Simulation summary

Y5SbBi4 (Immm, orthorhombic) was studied in SevenNet-l3i5 (machine-learned potential), where its unit-cell volume (Z = 2) equals 630.9 Å³. Sn3Si5GeC9 (P31m, trigonal) was studied in DFT (LDA), where its volume of the unit cell (Z = 1) equals 214.2 Å³ and its volume per atom equals 11.90 Å³. In2Ni3O8 (C2/m, monoclinic) was studied in DFT (r2SCAN), where its cell volume equals 278.2 Å³, its number of atoms in the cell equals 26 and its volume per atom equals 10.70 Å³. Within DFT (r2SCAN), TiTaMo (P3m1) is found to have a volume of the conventional unit cell (3 atoms) of 50.16 Å³ and a volume per atom of 16.72 Å³. Sc3PdAl3Si2 (P-62m) was studied in DFT-PBEsol, where its volume of the conventional unit cell equals 151.0 Å³, its number of atoms in the cell equals 9 and its volume per atom equals 16.78 Å³. HfCa3CAs2 (P-6m2, hexagonal) was studied in MACE-MPA-0 (machine-learned potential), where its cell volume equals 175.9 Å³ and its number of formula units Z equals 1. Co6Ru2FeLa3 (C2/m, monoclinic) was studied in DFT (r2SCAN), where its unit cell volume (24 atoms) equals 452.2 Å³. ordered Hf0.5Ti0.5O2 (C2/c, monoclinic) was studied in DFT (r2SCAN), where its conventional cell volume equals 251.8 Å³ and its number of atoms in the cell equals 24. Au3Mg2Ba (P4/mmm, tetragonal) was studied in DFT-PBEsol, where its volume of the conventional unit cell equals 126.1 Å³, its number of formula units Z equals 1 and its volume per atom equals 21.01 Å³. WHfN2 (P-6m2) was studied in RPBE, where its volume of the unit cell equals 45.08 Å³ and its number of atoms in the cell equals 4. MgNaSbO4 (Imma, orthorhombic) was studied in DFT (r2SCAN), where its volume of the unit cell equals 349.4 Å³ and its number of formula units Z equals 4. Within DFT (r2SCAN), W2CrSi2C5 (P3m1) is found to have a volume of the conventional unit cell (10 atoms) of 115.0 Å³. Within DFT-PBEsol, Cu2InAlO4 (R-3m) is found to have a volume of the conventional unit cell (hexagonal axes, 24 atoms) of 280.4 Å³. YMnO5B (P3c1, trigonal) was studied in r2SCAN+U, where its cell volume equals 522.7 Å³ and its number of atoms in the cell equals 48. Within DFT (r2SCAN), NiHoSi (Pnma, orthorhombic) is found to have a cell volume V (12 atoms) of 199.6 Å³ and a volume per atom of 16.63 Å³. Within DFT (r2SCAN), Si15O8N14 (Pc, monoclinic) is found to have a unit cell volume (74 atoms) of 875.4 Å³.